Pt$_{4}$La$_{2}$Ge$_{3}$As in P$\bar{4}$m2 | r²SCAN | volume-normalized absorption cross section of a small nanosphere in water (400–700 nm): 19 μm²/μm³ | volume-normalized absorption cross section of a small nanosphere in water (700–1350 nm): 7.4 μm²/μm³
C$_{10}$H$_{8}$ in P2$_{1}$/c, at 1 gigapascals | HSE06+BSE | E$_{b}$ (lowest direct exciton): 1.164 eV | optical gap (lowest bright exciton): 3.218 eV | real part of the complex refractive index at 589 nm with excitonic effects: 2.025